r2SCAN predicts that monoclinic Dy$_{3}$SbO$_{3}$ in C2/m has a wavenumber of the most intense infrared band of 360 cm⁻¹, a maximum IR mode intensity of 1847 km/mol, a combined IR intensity of all vibrational modes of 7163 km/mol and a maximum polar LO phonon wavenumber of 585 cm⁻¹.
r²SCAN+rVV10 and r²SCAN gives AgNO2 in Imm2 a wavenumber of the most intense infrared band of 1240 cm⁻¹, a maximum IR mode intensity of 1487 km/mol, a combined IR intensity of all vibrational modes of 1705 km/mol and a maximum polar LO phonon wavenumber of 1350 cm⁻¹.
r²SCAN+U and HSE06 predicts that triclinic Rb$_{2}$Co(H$_{2}$P$_{2}$O$_{7}$)$_{2}$·2H$_{2}$O in P$\bar{1}$ has a wavenumber of the most intense infrared band of 2620 cm⁻¹, a maximum IR mode intensity of 8021 km/mol, a combined IR intensity of all vibrational modes of 35260 km/mol and a maximum polar LO phonon wavenumber of 3480 cm⁻¹.
r2SCAN predicts that cubic magnesium iron hydride (Mg$_{2}$FeH$_{6}$) in Fm$\bar{3}$m has a wavenumber of the most intense infrared band of 1856 cm⁻¹, a maximum IR mode intensity of 2656 km/mol, a combined IR intensity of all vibrational modes of 4605 km/mol and a maximum polar LO phonon wavenumber of 1896 cm⁻¹.